When Li₂MoF₅ [No. 87] is calculated with r2SCAN+U, the ρ_calc is 3.35 g cm⁻³ and the energy relative to competing phases is 82 meV atom⁻¹.
When Nb₃Mn₆Fe₂B₄ [No. 71] is calculated with r²SCAN, the ρ_calc is 6.94 g cm⁻³, the cohesive energy is 5.21 eV atom⁻¹ and the N(E_F) is 0.457 per eV per atom.
When TlPbSe₂ [No. 121] is calculated with r²SCAN, the ρ_calc is 8.30 g cm⁻³, the energy relative to competing phases is 99 meV atom⁻¹ and the cohesive energy is 2.92 eV atom⁻¹.
When VW₂GaB₄ [No. 47] is calculated with r²SCAN, the ρ_calc is 11.17 g cm⁻³, the energy relative to competing phases is 132 meV atom⁻¹, the cohesive energy is 6.37 eV atom⁻¹ and the N(E_F) is 0.29 per eV per atom.